[DFT (r2SCAN)] cubic Co₂GaGe (space group Fm3̄m, #225): unit cell volume (16 atoms) = 188.5 Å³, volume per atom = 11.78 Å³
[DFT (r2SCAN)] tetragonal Zr₆MnAu (space group I4/mmm, #139): unit cell volume = 339.8 Å³, number of atoms in the cell = 16
[DFT (r2SCAN)] Ir2CuNi (space group I-4m2): unit cell volume (Z = 2) = 101.3 Å³, volume per atom = 12.66 Å³
[SG4] RbAu3Si (space group R3m): unit cell volume (hexagonal axes) = 338.8 Å³, number of formula units Z = 3
[DFT (r2SCAN)] tetragonal Mg₈Cu₂AgIn₃ (space group P4/mmm, #123): unit cell volume (Z = 2) = 553.0 Å³
[hybrid DFT (HSE06)] NaNbSe2 (space group P-6m2): unit cell volume = 81.17 Å³, number of formula units Z = 1, volume per atom = 20.29 Å³
[DFT (r2SCAN)] tetragonal Y₂Ru₂In (space group P4/mbm, #127): unit cell volume = 212.3 Å³, number of atoms in the cell = 10
[r2SCAN+D3(BJ)+SOC] monoclinic HgCdS₂ (space group Cm, #8): unit cell volume = 402.5 Å³, number of formula units Z = 4
[r2SCAN+U] orthorhombic BaFeF₄ (space group Cmc2₁, #36): unit cell volume (24 atoms) = 366.0 Å³, volume per atom = 15.25 Å³
[PET-OMat-S (machine-learned potential)] tetragonal Sr₂CoTeO₆ (space group I4/m, #87): unit cell volume = 259.9 Å³, number of atoms in the cell = 20
[DFT-LDA] monoclinic Pt₅Au₃Zn₄ (space group P2/m, #10): unit cell volume (24 atoms) = 348.7 Å³, volume per atom = 14.53 Å³
[r2SCAN+U+rVV10] monoclinic K₂TlCrBr₆ (space group P2₁/c, #14): unit cell volume (20 atoms) = 634.2 Å³